compound  space group  method  remark  result
HfTaB3  Cmcm, No. 63  DFT-r2SCAN  -  cell volume V 208.0 Å³; number of formula units Z 4
Cu3NiO4  Fmmm  DFT-PBEsol  doubtful  conventional cell volume 332.9 Å³; number of atoms in the cell 32; volume per atom 10.40 Å³
Cd2NF  I41/amd  DFT-PBEsol  -  unit cell volume 232.2 Å³; number of formula units Z 4; volume per atom 14.51 Å³
FeAl  Pm-3m  r2SCAN+D3  -  volume of the unit cell (Z = 1) 24.68 Å³
ZrVMoSi6  P2  DFT-PBE  -  conventional cell volume (9 atoms) 129.0 Å³
Hf3ZrW4Ag4  I4mm  PET-OMat-S (machine-learned potential)  -  cell volume (24 atoms) 437.2 Å³; volume per atom 18.22 Å³
Ge13Sn3  Cm, No. 8  PET-OMat-S (machine-learned potential)  -  unit cell volume 840.3 Å³; number of formula units Z 2
cubic antiperovskite Ca3SiO  -  r2SCAN+rVV10  -  conventional cell volume (5 atoms) 102.6 Å³
Ti3Pt2NiGe3  P3m1, No. 156  DFT-PBEsol  -  cell volume V 147.8 Å³; number of atoms in the cell 9
Ti5WNi4  P4/mmm  MACE-MPA-0 (machine-learned potential)  -  unit cell volume (10 atoms) 141.0 Å³
InGaBP3  Cm  DFT-PBEsol  -  unit cell volume 219.3 Å³; number of atoms in the cell 12
MgHg3ZnTe5  R3m, No. 160  DFT-r2SCAN  -  volume of the unit cell (hexagonal axes) 1013 Å³; number of atoms in the cell 30
RbAu2PTe4  I222  r2SCAN+rVV10  -  unit cell volume 543.0 Å³; number of formula units Z 2
SrRuRhAs2  I-4m2  DFT-r2SCAN  -  cell volume 200.7 Å³; number of formula units Z 2
Co3InN  Pm-3m, No. 221  DFT-PBEsol  -  unit-cell volume (5 atoms) 54.52 Å³
K3O4F  I4/mmm  SevenNet-l3i5 (machine-learned potential)  -  cell volume 299.4 Å³; number of formula units Z 2
TiSi2O6  C2  SevenNet-l3i5 (machine-learned potential)  -  unit cell volume 278.7 Å³; number of atoms in the cell 18; volume per atom 15.48 Å³
BaAlGe  P-6m2, No. 187  DFT-r2SCAN  -  conventional cell volume (Z = 1) 85.41 Å³; volume per atom 28.47 Å³
Ag2BiZnF8  P2/m, No. 10  DFT-r2SCAN  -  unit-cell volume (12 atoms) 169.2 Å³; volume per atom 14.10 Å³
Co2WSi2  Fmmm, No. 69  DFT-PBEsol  -  unit cell volume (Z = 4) 241.6 Å³
TiCuAu3  Cm, No. 8  DFT-r2SCAN  -  unit-cell volume (10 atoms) 158.9 Å³
γ(H)-Bi2MoO6  -  PBE+D3  D3 may have made this false  conventional cell volume (144 atoms) 2176 Å³
ZnIn2Se4  I-4  DFT (LDA)  -  unit-cell volume 354.0 Å³; number of atoms in the cell 14
Rh3Te2  Cmcm  DFT-r2SCAN  -  unit-cell volume 360.6 Å³; number of atoms in the cell 20